First-principles data

We ran DFT-r2SCAN on Zr$_{9}$Zn$_{4}$O$_{3}$ (P6$_{3}$/mmc, #194) and found that its K$_{0}$ is 135 GPa. When a (100)-oriented surface of Ba$_{8}$As$_{5}$Cl (I$\bar{4}$, #82) is calculated with r²SCAN+rVV10 (remark: perhaps lowered by a distortion), the E$_{surf}$ is 0.8 J/m2. When Gd$_{3}$MnI$_{3}$ (P2$_{1}$/m, #11) is calculated with r²SCAN+rVV10, the DOS(E$_{F}$) is 0.29 per eV per atom. We ran r²SCAN+rVV10 on cubic SrTiO$_{3}$(100)/orthorhombic Sr$_{3}$Sn$_{2}$O$_{7}$(100) and found that its interfacial work of separation is 2.95 J/m2, its smallest cross-interface atomic separation is 1.93 Å and its interface dipole is 2.07 eV. When RhIrP$_{6}$ (C2/m, #12) is calculated with DFT-r2SCAN, the mean Bader charge on rhodium atoms is 0.02 e, the mean Bader charge on iridium atoms is -0.08 e and the mean Bader charge on phosphorus atoms is 0.01 e. When Y$_{2}$PdSn$_{3}$ (Cm, #8) is calculated with DFT-r2SCAN, the shear modulus μ is 26.3 GPa, the E is 71.0 GPa, the Poisson's ratio ν is 0.35, the ρ is 7.32 g/cc, the incompressibility K is 76.4 GPa and the elastic anisotropy index Aᵁ is 1.8. When VS (Cmcm, #63) is calculated with DFT-r2SCAN, the K$_{0}$ is 97 GPa. When N on Ge's site in MgGeN2 (I-42d) (in equilibrium with the phases into which the crystal would decompose) is calculated with r²SCAN with HSE06 band edges, the midgap formation energy is 8.24 eV.